r2SCAN+U+rVV10 gives Cs2VIBr5 (I4mm) a site-resolved magnetic moment (V) of 1.11 Bohr magnetons and a site-resolved magnetic moment (I) of -0.04 Bohr magnetons.

r2SCAN predicts that rubidium strontium zinc fluoride (Rb2SrZn3F12) (R-3m) has a site-resolved magnetic moment (Zn) of 0.22 Bohr magnetons.

r2SCAN+rVV10 gives zirconium vanadium telluride (Zr3VTe8) (C2/m) a site-resolved magnetic moment (V) of 1.90 Bohr magnetons.

r2SCAN gives the V-Co-Au compound V6CoAu (Pm-3) a site-resolved magnetic moment (Co) of 1.01 Bohr magnetons.

r2SCAN+U predicts that silver manganese fluoride (Ag2MnF6) (C2/m) has a site-resolved magnetic moment (Mn) of 2.58 Bohr magnetons.

r2SCAN predicts that the Mn-Fe-Ir compound MnFe2Ir (I4/mmm) has a site-resolved magnetic moment (Mn) of -3.56 Bohr magnetons, a site-resolved magnetic moment (Fe) of 2.94 Bohr magnetons and a site-resolved magnetic moment (Ir) of 0.33 Bohr magnetons.

r2SCAN+U gives yttrium actinium plutonium oxide (YAcPuO6) (P-31c) a site-resolved magnetic moment (Pu) of 2.13 Bohr magnetons and a site-resolved magnetic moment (O) of -0.08 Bohr magnetons.

r2SCAN+rVV10 predicts that UHf2S6 (C2/m) has a site-resolved magnetic moment (U) of 1.84 Bohr magnetons.

r2SCAN+U+rVV10 predicts that iron(II) perrhenate (FeRe2O8) (C2/m) has a site-resolved magnetic moment (Fe) of 3.47 Bohr magnetons.

r2SCAN+U gives chromium uranium fluoride (CrUF6) (C2/m) a site-resolved magnetic moment (Cr) of 3.08 Bohr magnetons and a site-resolved magnetic moment (U) of 1.74 Bohr magnetons.

r2SCAN predicts that the Fe-Ni-Ir-Zn compound FeNiIrZn (I-4m2) has a site-resolved magnetic moment (Fe) of 3.25 Bohr magnetons, a site-resolved magnetic moment (Ni) of 0.69 Bohr magnetons and a site-resolved magnetic moment (Ir) of 0.53 Bohr magnetons.

r2SCAN gives the Y-Fe-Al compound YFe4Al8 (I4/mmm) a site-resolved magnetic moment (Y) of -0.11 Bohr magnetons and a site-resolved magnetic moment (Fe) of 2.01 Bohr magnetons.